First-principles data

At the r2SCAN+rVV10 level, silver magnesium indium sulfide (AgMg2InS4) (space group Cm) shows a Debye-averaged speed of sound of 2.41 km s⁻¹, a maximum sound velocity over all directions of 4.89 km s⁻¹, a minimum sound velocity over all directions of 2.00 km s⁻¹, a characteristic acoustic impedance of the polycrystalline material of 16.7 MRayl and a minimum lattice thermal conductivity at 300 K (Cahill model) of 0.57 W m-1 K-1. According to r²SCAN, ZnInAsTe (space group R3m) has a Debye-averaged speed of sound of 2.40 km s⁻¹, a maximum sound velocity over all directions of 4.24 km s⁻¹, a minimum sound velocity over all directions of 1.75 km s⁻¹, a characteristic acoustic impedance of the polycrystalline material of 22.1 MRayl and a minimum lattice thermal conductivity at 300 K (Cahill model) of 0.47 W m-1 K-1. At the r²SCAN level, magnesium zinc oxide (MgZn4O5) (space group P3m1) shows a Debye-averaged speed of sound of 3.28 km s⁻¹, a maximum sound velocity over all directions of 6.38 km s⁻¹, a minimum sound velocity over all directions of 2.82 km s⁻¹, a characteristic acoustic impedance of the polycrystalline material of 32.3 MRayl and a minimum lattice thermal conductivity at 300 K (Cahill model) of 1.09 W m-1 K-1.